We ran r2SCAN+rVV10 on FeN3O3Cl (P63mc) and found that its unit cell volume (16 atoms) is 253.6 Å³ and its volume per atom is 15.85 Å³.
We ran r2SCAN0 on Ba3Y2O6 (I4/mmm) and found that its unit cell volume (Z = 2) is 405.9 Å³.
We ran PET-OMat-S (machine-learned potential) on stannite-type copper zinc germanium sulfide and found that its unit cell volume (Z = 2) is 304.5 Å³.
We ran PET-OMat-S (machine-learned potential) on TaVPt2 (Fmmm) and found that its unit cell volume (16 atoms) is 245.8 Å³.